A F–La defect pair (F_{O}–La_{Hf}) in hafnon (hafnium silicate) was studied in HSE06 (remark: the host may rearrange around F_O–La_Hf(-2); shallow levels aren't counted), where its lowest stable charge state equals -2 e.
Within HSE06, S on N's site next to interstitial N in wurtzite GaN (P63mc) (remark: shallow levels aren't counted) is found to have a lowest stable charge state of 0 e.
Within HSE06, a B–vacancy defect pair (B_{Si}–V_{Si}) in 3C-silicon carbide (remark: B_Si–v_Si can rearrange into a lower defect; shallow levels aren't counted) is found to have a lowest stable charge state of -2 e.
Within HSE06, an interstitial H atom (H_{i}) in GaSb (gallium antimonide) (remark: the host may rearrange around H_i(-1); shallow levels aren't counted) is found to have a lowest stable charge state of -1 e.
N on B's site next to interstitial H in h-BN (P63/mmc) was studied in HSE06 (remark: some electrons of N_B–H_i(-3) may be the host's own; N_B–H_i(-3) may not be converged; shallow levels aren't counted), where its lowest stable charge state equals -3 e.
F on O's site next to a vacancy of Ge in rutile GeO2 (P42/mnm) was studied in HSE06 (remark: F_O–v_Ge can rearrange into a lower defect; shallow levels aren't counted), where its lowest stable charge state equals -3 e.
Within HSE06, a Ga–Si defect pair (Ga_{Hf}–Si_{Hf}) in ordered Hf0.5Zr0.5O2 (#7) (ordered alloy) (remark: some electrons of Ga_Hf–Si_Hf(-3) may be the host's own; shallow levels aren't counted) is found to have a lowest stable charge state of -3 e.